DFT results

- BeCd3S2Se2 in R3m, No. 160: PBEsol volume of the conventional unit cell (hexagonal axes, Z = 3) 566.4 Å³
- Hf2Zr4C3N3 in Cm, No. 8: MACE-MPA-0 (machine-learned potential) cell volume (Z = 2) 297.2 Å³
- HfRu2Cu in P4/mmm, No. 123: LDA volume of the unit cell (4 atoms) 55.96 Å³
- OsP4 in C2/c: r2SCAN volume of the conventional unit cell 641.6 Å³, number of formula units Z 8